DFT results

| Crystal | Space group | System | Functional | Remark | Result |
|---|---|---|---|---|---|
| 2H-WS2 | P63/mmc | Ni on W's site | r2SCAN+rVV10 with HSE06 band edges | - | emission linewidth at 300 K for electron capture by the 0 charge state 0.15 eV |
| BaMnBr6 | C2/c | - | HSE06 | - | largest unsigned sphere-projected magnetic moment among manganese sites 3.57 μB; largest unsigned sphere-projected magnetic moment among bromine sites 0.10 μB |
| MoMnAl2 | P4mm | - | r2SCAN | - | CIE 1976 lightness 80; CIELAB red-green coordinate a* 0.00; b* -1; metric chroma C*ab 1 |
| RbNa2CuSe2 | I4mm | - | LDA | doubtful: it includes the strain energy of another functional's geometry | ΔHf -0.80 eV atom⁻¹ |
| PdAl3 | Pnma | - | r2SCAN | - | imaginary part of the dielectric constant due to interband transitions at 3 eV 20; imaginary part of the dielectric constant due to interband transitions at 5 eV 5.2 |
| Sr2Ge3O8 | P21/c | - | r2SCAN0, of the electrons alone, at long wavelengths | - | optical anisotropy Δn 0.039; refraction index 1.648 |
| Sc2V3O8 | P-1 | - | r2SCAN+U | - | root-mean-square displacement of Sc along one axis at 0 K 0.040 Å; root-mean-square displacement of V along one axis at 0 K 0.037 Å; root-mean-square displacement of O along one axis at 0 K 0.053 Å |
| LaNi2In2 | C2/m | - | r2SCAN | - | second-order elastic constant C11 120 GPa; second-order elastic constant C12 62.3 GPa; second-order elastic constant C13 65.5 GPa; second-order elastic constant C22 113 GPa; second-order elastic constant C23 69.5 GPa; second-order elastic constant C33 134 GPa |
| Rh(111) on NaCl(001) (rock salt structure) | - | - | r2SCAN+rVV10 with HSE06 band edges | - | ΦBn 2.96 eV |
| RbS3Br | R3m | - | LDA | - | ΔHf -0.49 eV atom⁻¹ |
| ZrSe2 (zirconium diselenide) | R-3m | -1.5% biaxial strain parallel to (0001) | PET-OMat-S+D3(BJ) (machine-learned potential) | - | atomic volume 24.5 Å3/atom |
| K6MgO4 | P63mc | - | HSE06 | - | theoretical minimum direct energy gap 3.09 eV; calculated density 2.60 g/cm³; decomposition energy (negative if stable) -9 meV per atom |
| cubic strontium fluoride | - | - | r2SCAN | - | specific heat (300 K) 0.555 J/g·K |
| Fm-3m GeTe(100) on I4/mmm Ba2HfS4(001) | - | - | r2SCAN+rVV10 | - | separation work 0.453 J m⁻²; shortest distance across the interface 2.42 Å; interfacial dipole energy 1.55 eV |
| MoN (molybdenum mononitride) | P63/mmc | - | r2SCAN | without LO-TO splitting | highest optical phonon frequency at Γ 604 cm^-1 |
| Rb2PdIBr3 | Amm2 | - | r2SCAN+rVV10 | - | electron effective mass along [001] 0.48 m0; electron effective mass along [010] 0.61 m0; effective electron mass in the a direction 7.3 m0 |
| Au3TaSe2Te2 | Cmm2 | - | HSE06 | - | theoretical energy gap 1.47 eV |
| SrLuMgGa2S6F | P312 | (0001) surface | r2SCAN+rVV10 | may be polar | surface energy per unit area 0.82 J m⁻² |
| TlCeIn2Br6 | R3 | - | HSE06 | - | theoretical minimum direct energy gap 3.96 eV |
| MgPtZn | P-62m | - | r2SCAN | - | nearest-neighbour Pt–Zn distance 2.54 Å; nearest-neighbour Mg–Pt distance 2.77 Å |
| TiMnAl | Cmcm | - | r2SCAN | - | average vacancy-set energy 2.16 eV |
| Ca4Pd3Ga | Pmm2 | - | r2SCAN | - | N(EF) 0.32 per eV per atom |
| RbPuSnSe3 | P21/m | - | r2SCAN+rVV10 | - | site-resolved magnetic moment (Pu) 4.80 μB |
| CsGdZnSe3 | Cmcm | - | r2SCAN+rVV10 and HSE06 | - | maximum polar LO phonon wavenumber 244 cm^-1 |
| SmCuGa3 | I4mm | - | r2SCAN | - | 4p orbital population per Ga atom (occupied states) 2.2; centroid of the occupied Ga 4p PDOS (EF = 0) -3.44 eV |
| Zn5O4 | R-3m | - | r2SCAN | - | calculated density 6.71 g/cm³; decomposition energy (negative if stable) 157 meV per atom; cohesive energy of the solid 3.38 eV atom⁻¹; D(EF) 0.03 per eV per atom |
| NiTi2Te5 | P21/m | - | r2SCAN+rVV10 | the magnetic order is undecided | magnetic moment per atom 0.04 μ_B/atom |
| Nb6W5Mo | Immm | - | r2SCAN | - | ΔHf -0.05 eV atom⁻¹ |
| Zn3Ga3Sn | P63/mmc | - | r2SCAN | - | EFG Vzz (Zn) -1.76 ×10²¹ V/m²; Zn quadrupolar asymmetry parameter ηQ 0.71; magnitude of CQ(Zn) 5.18 MHz; position of the highest-frequency peak in the zinc NQR spectrum 1.44 MHz; EFG Vzz (Ga) -5.39 ×10²¹ V/m²; Ga quadrupolar asymmetry parameter ηQ 0.87 |
| Mo4AlRuN2 | P-6m2 | 1 + 1 superlattice | PET-MAD-S 1.6 (machine-learned potential) | - | Hill shear modulus 112.5 GPa; isotropic Young's modulus in the Voigt–Reuss–Hill (VRH) scheme 291.1 GPa; elastic stiffness c11 387.4 GPa; elastic stiffness c12 138.2 GPa; elastic stiffness c13 142.5 GPa; elastic stiffness c33 518.1 GPa |
| ordered Ge0.75Si0.25 | P-4m2 | temperature: 600 K | r2SCAN | - | 50% thermal conductivity accumulation frequency 60 cm^-1; 90% thermal conductivity accumulation frequency 126 cm^-1 |
| Y2NiAs2 | P63/mmc | (0001) surface, outermost layer a half layer of Y, subsurface NiAs | r2SCAN | - | WF 2.24 eV |